Formula  Symmetry  System  Method  Remark  Result
CuGaS2  Pmn21  holes  r²SCAN+SOC  The undoped crystal's own electrons and holes change the coefficient by 10 μV/K or more up to 10¹⁹ per cm³ at 300 K, up to 10²⁰ at 600 K and up to 10²⁰ at 900 K, and the second set's often at heavier doping and lower temperature too. Those values, of which some even have their sign reversed, hang on the gap, and on giving electrons and holes the same relaxation time. r2SCAN can close a real gap. HSE06 gives these bands a gap of 0.73 eV  highest power factor over relaxation time (300 K) 7.7 ×10¹⁰ W/(m K² s); highest power factor over relaxation time (600 K) 14 ×10¹⁰ W/(m K² s); highest power factor over relaxation time (900 K) 18 ×10¹⁰ W/(m K² s)
LaPdScSe3  P2_1/m  conduction electrons  r²SCAN+SOC  The undoped crystal's own electrons and holes change the coefficient by 10 μV/K or more up to 10²⁰ per cm³ at 300 K, up to 10²⁰ at 600 K and up to 10²⁰ at 900 K, and the second set's often at heavier doping and lower temperature too. Those values hang on the overlap, and on giving electrons and holes the same relaxation time. r2SCAN can close a real gap. HSE06 gives these bands a gap of 0.21 eV  highest power factor over relaxation time (300 K) 3.2 ×10¹⁰ W/(m K² s); highest power factor over relaxation time (600 K) 8.0 ×10¹⁰ W/(m K² s); highest power factor over relaxation time (900 K) 16 ×10¹⁰ W/(m K² s)
PtGeS3  C2/m  electrons  r²SCAN+SOC  -  highest power factor over relaxation time (300 K) 10 ×10¹⁰ W/(m K² s)
Ag2SiP2  I-42d  hole carriers  r²SCAN+SOC  The undoped crystal's own electrons and holes change the coefficient by 10 μV/K or more up to 10¹⁸ per cm³ at 600 K and up to 10¹⁹ at 900 K, and the second set's often at heavier doping and lower temperature too. Those values, of which some even have their sign reversed, hang on the gap, and on giving electrons and holes the same relaxation time. r2SCAN usually makes a gap too narrow. HSE06 gives these bands a gap of 0.62 eV  highest power factor over relaxation time (300 K) 7.8 ×10¹⁰ W/(m K² s); highest power factor over relaxation time (600 K) 26 ×10¹⁰ W/(m K² s); highest power factor over relaxation time (900 K) 41 ×10¹⁰ W/(m K² s)
LaBi3S6  P2_1/m  conduction electrons  r²SCAN+SOC  The undoped crystal's own electrons and holes change the coefficient by 10 μV/K or more up to 10¹⁸ per cm³ at 900 K, and the second set's often at heavier doping and lower temperature too. Those values hang on the gap, and on giving electrons and holes the same relaxation time. r2SCAN usually makes a gap too narrow. HSE06 gives these bands a gap of 1.32 eV  highest power factor over relaxation time (300 K) 5.6 ×10¹⁰ W/(m K² s); highest power factor over relaxation time (600 K) 9.5 ×10¹⁰ W/(m K² s); highest power factor over relaxation time (900 K) 12 ×10¹⁰ W/(m K² s)
Rb2PbCr2O8  R-3m  holes  r²SCAN+SOC  The holes are so heavy that they may hop rather than move in bands, which the calculation assumes  highest power factor over relaxation time (300 K) 13 ×10¹⁰ W/(m K² s); highest power factor over relaxation time (600 K) 15 ×10¹⁰ W/(m K² s); highest power factor over relaxation time (900 K) 15 ×10¹⁰ W/(m K² s)
antiperovskite potassium auride oxide  -  conduction electrons  HSE06+SOC  -  highest power factor over relaxation time (300 K) 9.0 ×10¹⁰ W/(m K² s); highest power factor over relaxation time (600 K) 25 ×10¹⁰ W/(m K² s); highest power factor over relaxation time (900 K) 45 ×10¹⁰ W/(m K² s)
Sr2SnF8  C2/m  electrons  HSE06+SOC  -  highest power factor over relaxation time (300 K) 3.5 ×10¹⁰ W/(m K² s); highest power factor over relaxation time (600 K) 9.5 ×10¹⁰ W/(m K² s); highest power factor over relaxation time (900 K) 16 ×10¹⁰ W/(m K² s)